## CaNb2Ir2 (I4/mmm)
PBEsol+DMFT results
coefficient of the T-linear term in the electronic heat capacity: 7.095 mJ/(mol K²)

## B11 TiAu (P4/nmm), biaxial ε∥ = +1%, (001) plane
PBEsol+DMFT results
coefficient of the T-linear term in the electronic heat capacity: 2.990 mJ/(mol K²)

## Ag2NiAu (P4/mmm), at 3 GPa
PBEsol+DMFT results
coefficient of the T-linear term in the electronic heat capacity: 9.732 mJ/(mol K²)

## Ni3Pt4Cu (P4/mmm), under 2.5 GPa
PBEsol+DMFT results
coefficient of the T-linear term in the electronic heat capacity: 51.032 mJ/(mol K²)

## Ni3Ag5 (Cmmm)
PBEsol+DMFT results
coefficient of the T-linear term in the electronic heat capacity: 31.048 mJ/(mol K²)

## LaFeSi3 (I4mm)
PBEsol+DMFT results
coefficient of the T-linear term in the electronic heat capacity: 5.950 mJ/(mol K²)

## SrRhCoAs2 (I-4m2), (100) surface, 5.9 Å film
PBEsol+DMFT results
coefficient of the T-linear term in the electronic heat capacity: 14.720 mJ/(mol K²)

## La2Pd3ZnSb4 (P-4m2), fixed La2Ni3ZnSb4 cell
PBEsol+DMFT results
coefficient of the T-linear term in the electronic heat capacity: 5.86 mJ/(mol K²)

## Pt5Pd (P2/m)
PBEsol+DMFT results
coefficient of the T-linear term in the electronic heat capacity: 16.860 mJ/(mol K²)

## YRhAl5 (P4/mmm)
PBEsol+DMFT results
coefficient of the T-linear term in the electronic heat capacity: 4.228 mJ/(mol K²)

## Sr2RhAl (R3m)
PBEsol+DMFT results
coefficient of the T-linear term in the electronic heat capacity: 6.972 mJ/(mol K²)

## Sc6Ru4FeCo (P4/mmm), +3% [100] uniaxial strain
PBEsol+DMFT results
coefficient of the T-linear term in the electronic heat capacity: 56.63 mJ/(mol K²)

## Mg3Rh2Cu (P4/mmm), (101) face, 11.9 Å slab
PBEsol+DMFT results
coefficient of the T-linear term in the electronic heat capacity: 6.180 mJ/(mol K²)

## Sc3FeSn (Pm-3m)
PBEsol+DMFT results
coefficient of the T-linear term in the electronic heat capacity: 7.695 mJ/(mol K²)

## Ni3Si (Fm-3m)
PBEsol+DMFT results
coefficient of the T-linear term in the electronic heat capacity: 7.620 mJ/(mol K²)

## HfVW2 (F-43m)
PBEsol+DMFT results
coefficient of the T-linear term in the electronic heat capacity: 14.468 mJ/(mol K²)